Simulation summary

When Sc8PSe4S3 in R-3m is calculated with r2SCAN meta-GGA, the phosphorus electric field gradient (Vzz) is -0.17 ×10²¹ V/m², the P-site field-gradient asymmetry parameter is 0.00, the sulfur electric field gradient (Vzz) is 0.52 ×10²¹ V/m², the S-site field-gradient asymmetry parameter is 0.78, the modulus of the sulfur nuclear quadrupole coupling e²Qq/h is 0.877 MHz and the highest S NQR frequency is 0.481 MHz.
When BaAgAuZn in R3m is calculated with r2SCAN meta-GGA, the zinc electric field gradient (Vzz) is 7.40 ×10²¹ V/m², the Zn-site field-gradient asymmetry parameter is 0.00, the modulus of the zinc nuclear quadrupole coupling e²Qq/h is 21.8 MHz and the highest Zn NQR frequency is 6.55 MHz.
When K2Li2ThSe4 in C2/m is calculated with r2SCAN+rVV10, the potassium electric field gradient (Vzz) is -0.38 ×10²¹ V/m², the K-site field-gradient asymmetry parameter is 0.52, the modulus of the potassium nuclear quadrupole coupling e²Qq/h is 0.550 MHz, the highest K NQR frequency is 0.287 MHz, the lithium electric field gradient (Vzz) is 0.032 ×10²¹ V/m² and the Li-site field-gradient asymmetry parameter is 0.91.
We ran r2SCAN+rVV10 on Na4ThSe4 in C2/m and found that its thorium electric field gradient (Vzz) is 13.9 ×10²¹ V/m², its Th-site field-gradient asymmetry parameter is 0.95, its modulus of the thorium nuclear quadrupole coupling e²Qq/h is 1048 MHz and its highest Th NQR frequency is 280 MHz.
When Li3In(BO3)2 in P21/c is calculated with r2SCAN meta-GGA, the indium electric field gradient (Vzz) is 2.65 ×10²¹ V/m², the In-site field-gradient asymmetry parameter is 0.90, the modulus of the indium nuclear quadrupole coupling e²Qq/h is 49.5 MHz and the highest In NQR frequency is 7.68 MHz.
When K4AmP2S8 in Ibam is calculated with r2SCAN+rVV10, the phosphorus electric field gradient (Vzz) is 1.30 ×10²¹ V/m² and the P-site field-gradient asymmetry parameter is 0.40.
When AuGaTe3 in P-1 is calculated with r2SCAN+rVV10, the gallium electric field gradient (Vzz) is -4.46 ×10²¹ V/m², the Ga-site field-gradient asymmetry parameter is 0.44, the modulus of the gallium nuclear quadrupole coupling e²Qq/h is 18.4 MHz and the highest Ga NQR frequency is 9.52 MHz.
When La4GeSbN in Cmcm is calculated with r2SCAN+rVV10, the germanium electric field gradient (Vzz) is -3.66 ×10²¹ V/m², the Ge-site field-gradient asymmetry parameter is 0.26, the modulus of the germanium nuclear quadrupole coupling e²Qq/h is 17.3 MHz, the highest Ge NQR frequency is 2.88 MHz, the antimony electric field gradient (Vzz) is -6.29 ×10²¹ V/m² and the Sb-site field-gradient asymmetry parameter is 0.62.